Calculated properties

According to r2SCAN meta-GGA, Sr8Mn2PtN8 (space group C2/m) has a C44 of 34.4 GPa, a C55 of 35.2 GPa, a C66 of 30.1 GPa, a C15 of 5.4 GPa, a C25 of -1.8 GPa and a C35 of -2.4 GPa.
According to r2SCAN meta-GGA, monoclinic intermetallic InGa₂Al₂ (space group C2/m, #12) has a σ_abs/V for a small spherical nanoparticle in water at λ = 400–700 nm of 5.2 μm²/μm³ and a σ_abs/V for a small spherical nanoparticle in water at λ = 700–1350 nm of 2.0 μm²/μm³.
At the r2SCAN meta-GGA level, Cs2KRh(CN)6 (space group P21/c) shows a ν of the strongest IR band of 2175 cm-1, a band strength A of the most intense IR absorption of 337 km/mol, a total integrated IR intensity of 1774 km/mol and a highest polar LO phonon frequency of 2182 cm-1.
At the r2SCAN meta-GGA level, NaSr3OsO6 (space group R-3c) shows a me* (DOS) of 8.3 m₀, a 300 K effective density of conduction-band states NC of 6e+20 cm^-3, a CB1–CB2 separation within the CBM spin channel of 0.00 eV, an effective mass of holes of 8.6 m₀, a m*_DOS,h of 15 m₀ and a hole effective density of states (Nv) at room temperature of 1.4e+21 cm^-3.
According to r2SCAN+rVV10, CsLaHgCl6 (space group P-31c) has an E_form of -2.00 eV per atom.
At the HSE06 + SOC level, hole transport in orthorhombic potassium copper vanadium selenide (K₂CuVSe₄) (space group Fddd, #70) shows a Seebeck coefficient S at room temperature and doping concentration 1e+18 cm⁻³ of 626 μV K⁻¹, a Seebeck coefficient S at room temperature and doping concentration 1e+19 cm⁻³ of 428 μV K⁻¹, a Seebeck coefficient S at room temperature and doping concentration 1e+20 cm⁻³ of 230 μV K⁻¹ and a Seebeck coefficient S at room temperature and doping concentration 1e+21 cm⁻³ of 71 μV K⁻¹.
At the HSE06 + SOC level, hole transport in orthorhombic sodium copper niobium sulfide (NaCu₂NbS₄) (space group Ama2, #40) shows a (S²σ/τ)_max at room temperature of 18 ×10¹⁰ W/(m K² s), a (S²σ/τ)_max at T = 600 K of 32 ×10¹⁰ W/(m K² s) and a (S²σ/τ)_max at T = 900 K of 37 ×10¹⁰ W/(m K² s).
According to r2SCAN meta-GGA, calcite-type manganous carbonate has a net magnetic moment μ of 0.00 μB/atom.